Computed values

| Compound | Space group | Method | Remark | Result |
|---|---|---|---|---|
| Co2NiSi6 | P-3m1 | DFT (PBEsol) | - | cell volume 113.3 Å³; number of formula units Z 1 |
| Th3Sn2Te2 | I213 | DFT (PBE) | - | unit cell volume (Z = 4) 848.4 Å³ |
| Li2ZnSnSe4 | I-4 | DFT (PBE) | - | volume of the unit cell (Z = 2) 408.4 Å³ |
| NaYCu2P2 | P-3m1 | r2SCAN meta-GGA | - | unit cell volume (6 atoms) 107.5 Å³ |
| B2 CoGa | Pm-3m | WC | - | unit cell volume 23.35 Å³; number of atoms in the cell 2 |
| Sb2SeTe2 | P-1 | r2SCAN+D3(BJ) | - | conventional cell volume 463.0 Å³; number of formula units Z 3; volume per atom 30.87 Å³ |
| ScB4N5 | I-4m2 | HSE06 hybrid DFT | - | cell volume V 142.8 Å³; number of atoms in the cell 20; volume per atom 7.138 Å³ |
| GaAlNSb | Cc | HSE06 hybrid DFT | - | cell volume V (Z = 4) 284.9 Å³; volume per atom 17.81 Å³ |
| RbLiScHfO3N | Pmma | r2SCAN+rVV10 | - | unit cell volume 405.1 Å³; number of formula units Z 4 |
| La2Sc3Ga2N7 | I4mm | r2SCAN meta-GGA | - | cell volume (Z = 2) 373.1 Å³; volume per atom 13.32 Å³ |
| Fe2Ga2S5 | P-3m1 | rVV10 | not the ground state | cell volume 173.9 Å³; number of formula units Z 1 |
| RhCuAl2 | Fm-3m | optB88-vdW | - | cell volume V 219.9 Å³; number of formula units Z 4; volume per atom 13.74 Å³ |
| NpPuBr5 | P21/m | r2SCAN+rVV10 | - | conventional cell volume (14 atoms) 432.0 Å³ |
| ordered In0.75Ga0.25P0.25As0.75 | P3m1 | PET-OMat-S (machine-learned potential) | - | conventional cell volume 219.3 Å³; number of atoms in the cell 8 |
| Mo5IrAl2 | P-4m2 | r2SCAN+SOC | - | unit-cell volume 120.2 Å³; number of atoms in the cell 8 |
| Si6Ge5Sn | Cm | PET-OMAD-S (machine-learned potential) | - | volume of the conventional unit cell 530.5 Å³; number of formula units Z 2; volume per atom 22.10 Å³ |
| Hf2Ti3Rh | R-3m | OFR2 | - | conventional cell volume (hexagonal axes) 317.2 Å³; number of atoms in the cell 18 |
| CaCd2As2 | P-3m1 | PET-OMAD-S+D3(BJ) (machine-learned potential) | - | unit-cell volume 111.7 Å³; number of atoms in the cell 5 |
| Zr3Ru | Pm-3n | DFT-LDA | - | unit-cell volume 149.2 Å³; number of formula units Z 2 |
| Sr2CaSbBr2Cl | P4/mmm | HSE06 hybrid DFT | - | volume of the unit cell (Z = 1) 249.5 Å³ |
| TiNb2TaC4 | Pmmm | r2SCAN-L | - | cell volume (8 atoms) 88.06 Å³ |
| FeTeS | P213 | r2SCAN meta-GGA | - | unit-cell volume 200.9 Å³; number of formula units Z 4 |
| B4As3N | P-43m | r2SCAN meta-GGA | - | unit cell volume (Z = 1) 92.30 Å³; volume per atom 11.54 Å³ |
| CrV2Te4 | C2/m | DFT (PBEsol) | - | volume of the unit cell 295.0 Å³; number of atoms in the cell 14 |